Computed values

ScZr3N (scandium zirconium nitride) in #221, (111) surface plane, terminated by half a layer of N over ScZr3; r2SCAN; tensile surface stress averaged over directions: -1.4 N/m
CsKPdTe2 (cesium potassium palladium telluride) in #44; r2SCAN+rVV10; energy above hull: 21 meV/atom; cohesive energy: 3.16 eV/atom; density: 5.02 g/cm³; formation energy with spin-orbit coupling: -0.925 eV/atom
FeCoNi6 in Fm-3m, (111) surface; r2SCAN; surface energy: 2.20 J/m²
NaCu2CmF8 in #97; r2SCAN+U; electrons per atom (filled shells, F 2p): 5.6; band centre from the valence band top (filled shells, F 2p): -3.55 eV
orthorhombic perovskite ScCrO3, evaluated at temperature T = 300 K; r2SCAN+U; median free path (heat carriers): 22 nm; median speed (heat carriers): 4.1 km/s; median lifetime (heat carriers): 4.1 ps
BaZnBiAs in I4/mmm; r2SCAN+rVV10; unscreened plasma energy of free electrons: 4.06 eV; least unscreened plasma energy over polarisations: 1.14 eV; lowest plasmon: 12.21 eV; sunlight absorbed by an opaque piece: 50 %; daylight through a 10 nm film: 58 %; width of hyperbolic range: 1.16 eV
CsUBr5 in C2/c; r2SCAN+U; electron mass (along b): 22 m_e; electron mass (along a): 23 m_e
Sr-Tl compound Sr3Tl5 in #63; r2SCAN; interband ε2 (3 eV): 6.1; interband ε2 (5 eV): 4.8